DFT results

[HSE06] 2H-MoS2, complex of substitutional Cl on the S site and substitutional Ta on the Mo site: net spin moment (charge 0) = 0 μB, net spin moment (charge -1) = 1 μB
[HSE06] zinc telluride ZnTe, complex of substitutional Cl on the Te site and substitutional Cl on the Te site: net spin moment (charge +2) = 0 μB
[HSE06] wurtzite BeO, complex of substitutional Li on the Be site and a vacant Be site (remark: Li_Be–v_Be(+1) can rearrange into a lower defect; Li_Be–v_Be can rearrange into a lower defect; another spin is within 0.1 eV): net spin moment (charge +1) = 4 μB
[HSE06] alpha-Al2O3, complex of substitutional Hf on the Al site and substitutional Zr on the Al site (remark: some electrons of Hf_Al–Zr_Al(-3) may be the host's own): net spin moment (charge -3) = 1 μB
[HSE06] ordered Hf0.5Zr0.5O2 (space group Pc), complex of substitutional F on the O site and substitutional Ga on the Hf site, modeled as an ordered alloy (remark: the host may rearrange around F_O–Ga_Hf(-2)): net spin moment (charge -2) = 0 μB
[HSE06] zinc-blende Si0.5Ge0.5 (space group F-43m), silicon divacancy, modeled as an ordered alloy (remark: v_Si–v_Si(-2) can rearrange into a lower defect; v_Si–v_Si can rearrange into a lower defect): net spin moment (charge -2) = 0 μB
[HSE06] beta-Si3N4, complex of substitutional Hf on the Si site and a vacant Si site (remark: the host may rearrange around Hf_Si–v_Si(-2); Hf_Si–v_Si can rearrange into a lower defect): net spin moment (charge -2) = 0 μB
[HSE06] InGaZnO4 (space group P2/m), N on O's site next to N on O's site, an ordered alloy: net spin moment (charge +1) = 1 μB, net spin moment (charge -1) = 1 μB, net spin moment (charge -2) = 0 μB